crystal & symmetry & method & isochoric heat capacity (50 K) [J/(mol K)] & isochoric heat capacity (100 K) [J/(mol K)] & isochoric heat capacity (200 K) [J/(mol K)] & isochoric heat capacity (298 K) [J/(mol K)] & isochoric heat capacity (600 K) [J/(mol K)] & isochoric heat capacity (1000 K) [J/(mol K)] & lab value \\
\hline
cubic Co$_4$MnSe$_8$ & F$\bar{4}$3m & DFT-r2SCAN & 78 & 192 & 280 & 303 & 318 & 322 & - \\
HfCuSi2 & P4/nmm & DFT-r2SCAN & 17.6 & 48.8 & 79.6 & 89.6 & 97.2 & 98.8 & - \\
2H-Ag & - & DFT-r2SCAN & 12.6 & 20.5 & 23.7 & 24.4 & 24.8 & 24.9 & Ag (fcc (A1), Fm-3m): heat capacity 25.5 J/(mol K) (298 K) \\
tetragonal Ca$_4$BiPO & I4mm & DFT-r2SCAN & 49.0 & 102.2 & 146.3 & 160.3 & 170.8 & 172.9 & - \\
hexagonal Ho$_3$CuSiS$_7$ & P6$_3$ & DFT-r2SCAN & 71 & 156 & 238 & 266 & 290 & 296 & - \\
orthorhombic ordered Hg$_{0.75}$Cd$_{0.25}$Te & Pmn2$_1$ & r²SCAN+rVV10 & 29.8 & 42.4 & 47.8 & 49.0 & 49.6 & 49.8 & - \\
monoclinic Sr$_3$In$_2$As$_4$ & C2/c & r²SCAN+rVV10 & 98.1 & 170.1 & 207.9 & 216.9 & 222.3 & 224.1 & - \\
chalcopyrite ZnSnAs$_2$ & - & r²SCAN+rVV10 & 32.8 & 64.8 & 88.0 & 94.0 & 98.4 & 99.2 & heat capacity 96.4 J/(mol K) \\
hexagonal CsNiCl$_3$ & P6$_3$/mmc & r²SCAN+U+rVV10 & 45.0 & 85.0 & 111.5 & 118.5 & 123.0 & 124.0 & - \\
Ba2I3Br & C2/m & r²SCAN+rVV10 & 102.6 & 134.4 & 145.8 & 147.6 & 149.4 & 149.4 & - \\
monoclinic LaBiO$_2$Se & P2$_1$/m & DFT-r2SCAN & 38.0 & 69.5 & 100.0 & 111.5 & 121.0 & 123.5 & - \\
Mg4AgZn & I422 & DFT-r2SCAN & 42.6 & 96.0 & 132.0 & 141.6 & 147.6 & 148.8 & - \\
rhombohedral NH$_4$Be$_2$(BO$_3$)F$_2$ & R3 & r²SCAN+rVV10 & 21 & 60 & 120 & 160 & 228 & 268 & - \\
triclinic SrAg$_2$SnSeS$_3$ & P1 & r²SCAN+rVV10 & 87.2 & 138.4 & 176.8 & 188.0 & 196.8 & 198.4 & - \\
C2H3KN8O2 & P-1 & r²SCAN+rVV10 & 43 & 91 & 142 & 186 & 282 & 336 & - \\
trigonal CaBr$_2$·6H$_2$O & P321 & r²SCAN+rVV10 & 67 & 145 & 246 & 298 & 368 & 414 & - \\